DFT results

compound; space group; method; surface energy [J/m2]
ZnGa2GeAs4(102) slab; I-4; r2SCAN; 0.72